Formula & Space group & Method & Result \\
\hline
Ru4MnZr3 & P4/mmm & r²SCAN & mean Bader charge (Zr) 1.55 e; mean Bader charge (Mn) 0.65 e; mean Bader charge (Ru) -1.33 e \\
Mn3Cu3Te2O16 & Cm & r2SCAN+U & mean Bader charge (Cu) 1.34 e; mean Bader charge (Mn) 2.01 e; mean Bader charge (Te) 3.37 e; mean Bader charge (O) -1.05 e \\